Computed values

crystal	space group	method	result
cubic Zn4IrY	F-43m	DFT (r2SCAN)	hull distance 0.0 meV per atom; cohesive energy 3.34 eV/atom; crystal density 9.84 g/cm3; energy of formation including the spin-orbit interaction -0.481 eV/atom
Rb2WF7	Pmn21	r2SCAN+U	hull distance 0.0 meV per atom; crystal density 4.43 g/cm3